r²SCAN gives CoLaNi4 [Cmmm, orthorhombic] a density of 8.42 g/cm³, an energy above competing phases of 35 meV/atom, a cohesive energy of 4.72 eV/atom and a states at Fermi level of 0.75 per eV per atom. r2SCAN+SOC gives ordered Zr0.75Ti0.25Sb [P-6m2, hexagonal] (P-6m2 atomic arrangement with 0% mixed pairs) (remark: doubtful: it includes the strain energy of another functional's geometry) a formation energy of -0.72 eV per atom. r²SCAN gives NbW [Cmmm, orthorhombic] a states at Fermi level with spin-orbit coupling of 0.60 per eV per atom and a cohesive energy with spin-orbit coupling of 7.01 eV/atom. HSE predicts that Ba5ClCo5O13 [C2/m, monoclinic] has a theoretical band gap of 1.33 eV. PET-OMAD-S (machine-learned potential) gives ordered In0.8Ga0.2As [R3m, rhombohedral] an elastic constant C44 of 22.46 GPa, a Poisson's ratio (Hill average) of 0.292, a Vickers hardness (empirical estimate) of 3.899 GPa, a longitudinal speed of sound in a polycrystal of 3.991 km/s, a transverse speed of sound in a polycrystal of 2.163 km/s and an elastic Debye temperature of 239.0 K. perturbation theory (r2SCAN) gives ordered K0.5Na0.5In0.25Al0.75BiSb3 [Pm, monoclinic] (temperature: 600, bands: hse06, carriers: electrons, doping: 19) an electronic permittivity, as AMSET was given it of 13.4. r²SCAN gives Mg7In4Sn [P-3m1] a volume of 23.4 Å³ per atom. r2SCAN+rVV10 gives Ba2Ni2Si [R-3m, rhombohedral] a density of 5.32 g/cm³. r²SCAN predicts that BaFScSe2 [P4/mmm, tetragonal] has a rms displacement at 298 K (Ba, c) of 0.094 Å, a rms displacement at 298 K (Ba, perpendicular to c) of 0.123 Å, a rms displacement at 298 K (Sc, c) of 0.073 Å, a rms displacement at 298 K (Sc, perpendicular to c) of 0.085 Å, a rms displacement at 298 K (Se, c) of 0.115 Å and a rms displacement at 298 K (Se, perpendicular to c) of 0.087 Å. r²SCAN predicts that BGa3Ta5 [P6_3/mcm, hexagonal] has a formation energy of -0.50 eV per atom. r2SCAN+U+rVV10 gives AgFeO4Se [Pnma, orthorhombic] a largest atomic moment of 3.84 μB, a magnetisation of 0.00 T and a lead of parallel spins over the best other order of -90 meV per magnetic atom. r2SCAN with HSE06 band edges predicts that substitutional germanium on the phosphorus site in HgP14Pb [Pnma, orthorhombic] (4c site (0.09, 0.25, 0.39)) (remark: further charges may be stable) has a transition level above valence band (0/-1) of 0.73 eV and a transition level below conduction band (0/-1) of 1.31 eV.